Computed values

Crystal	Space group	Case	Theory	Remark	Average electron effective mass [m0]
LaZn3N3	P63/mmc	-	r2SCAN meta-GGA	-	0.20
Cs2AgAuCl5F	Fmm2	-	r2SCAN meta-GGA	doubtful: two programs disagree under PBEsol	0.66
ScSb2Se3SBr	Cm	-	r2SCAN meta-GGA	doubtful	0.34
Mg2VO3	Immm	uniaxially strained by +2% along [010]	GGA-PBEsol	-	0.38
FeScF6	R-3	-	r²SCAN+U	-	39.00
LiAgO2	P42/mmc	-	r2SCAN meta-GGA	-	0.69
BiInF6	R-3	-	DFT-LDA	-	0.65
Rb2SrOsO6	Fm-3m	-	r2SCAN meta-GGA	-	0.87
Al5P3Sb2	R3m	-	GGA-PBEsol	doubtful: the gap is so narrow that the bands may be inverted	0.34
Mg14NiVO16	Pmmm	-	r²SCAN+U	-	22.00
YBiFe6(BO3)8	P2	-	r²SCAN+U	-	43.00
CsAgMgBr4	P21/m	-	r²SCAN+rVV10	-	0.36